{"formula": "clinopyroxene MgGeO3", "sg": "C2/c", "xc": "r²SCAN", "highest phonon frequency [cm-1]": 908, "highest longitudinal phonon frequency at gamma [cm-1]": 900, "mean phonon frequency [cm-1]": 419, "Debye temperature of the mean phonon frequency [K]": 804, "widest phonon gap [cm-1]": 70, "zero point energy [meV/atom]": 78.0}